C₂₂H₂₀CuN₄O₆ (P-1), (110) slab, top layer H (out of C₂H), then 2 H (out of C₂H₃), C (out of CH₂), H (out of OH₂), OH (out of OH₂), C, C, H, O, 2 H (out of CH₂), C₂H (out of C₂H₃), C₂H, 2 C (out of C₂H) and CN / r²SCAN+rVV10 / sphere-integrated magnetisation of the outermost copper atoms 0.64 Bohr magnetons
Ba2Sb3 (P21/c) / r²SCAN+rVV10 / C46 -0.1 GPa